Simulation summary

Task: estimate the GGA-PBEsol result for FeNi3 in C2/m.
Answer: plasma frequency of the majority-spin carriers 5.0 eV, majority-spin electronic density of states N_↑(E_F) 0.17 per eV per atom, EPC constant λ (majority spin) 0.063, spin-resolved λ_tr for the majority channel 0.06, ω_p for minority-spin electrons 3.2 eV and minority-spin electronic density of states N_↓(E_F) 1.10 per eV per atom

Q: What does r²SCAN give for BaAg₂ in P6/mmm?
A: The Drude plasma energy is 4.1 eV, the square root of the mean-square Fermi velocity is 0.75 ×10⁶ m/s, the electron–phonon coupling-weighted log-average phonon energy ħω_log is 7.2 meV, the Allen–Dynes root-mean-square phonon frequency ω_2 is 8.6 meV, the λ⟨(ħω)²⟩ is 16 meV² and the median phonon energy weighted by α²F(ω)/ω is 7.3 meV.

Task: estimate the r²SCAN result for Hf₂GaSb₃ in P-4m2.
Answer: Drude plasma energy 4.1 eV, square root of the mean-square Fermi velocity 0.66 ×10⁶ m/s, D(E_F) including both spins 0.33 per eV per atom, electron–phonon mass-enhancement parameter λ 0.43, electron–phonon transport coupling constant λ_tr 0.43 and phonon energy at which the cumulative transport electron-phonon coupling reaches half its total 13 meV

Task: estimate the r²SCAN result for BaNi₂Si₂ in Cmcm.
Answer: Drude plasma energy 3.2 eV, square root of the mean-square Fermi velocity 0.49 ×10⁶ m/s, electron–phonon coupling-weighted log-average phonon energy ħω_log 18 meV, Allen–Dynes root-mean-square phonon frequency ω_2 25 meV, λ⟨(ħω)²⟩ 130 meV² and median phonon energy weighted by α²F(ω)/ω 19 meV

Task: estimate the PBEsol with spin–orbit coupling result for BaAu₅ in P6/mmm.
Answer: ω_p (E ∥ a) 3.5 eV and plasma frequency ω_p along c 5.8 eV

Task: estimate the r²SCAN result for Cu3Au-type ScIr₃.
Answer: Drude plasma energy 6.4 eV, square root of the mean-square Fermi velocity 0.45 ×10⁶ m/s, electron–phonon coupling-weighted log-average phonon energy ħω_log 15 meV, Allen–Dynes root-mean-square phonon frequency ω_2 16 meV, λ⟨(ħω)²⟩ 230 meV² and median phonon energy weighted by α²F(ω)/ω 14 meV

Task: estimate the r²SCAN result for skutterudite nickel triphosphide.
Answer: Drude plasma energy 2.7 eV, square root of the mean-square Fermi velocity 0.29 ×10⁶ m/s, electron–phonon coupling-weighted log-average phonon energy ħω_log 35 meV, Allen–Dynes root-mean-square phonon frequency ω_2 39 meV, λ⟨(ħω)²⟩ 880 meV² and median phonon energy weighted by α²F(ω)/ω 39 meV

Q: What does r²SCAN give for ordered W₀.₇₅Mo₀.₂₅ in P2/m?
A: The Drude plasma energy is 7.6 eV, the square root of the mean-square Fermi velocity is 0.92 ×10⁶ m/s, the D(E_F) including both spins is 0.41 per eV per atom, the electron–phonon mass-enhancement parameter λ is 0.29, the electron–phonon transport coupling constant λ_tr is 0.28 and the phonon energy at which the cumulative transport electron-phonon coupling reaches half its total is 21 meV.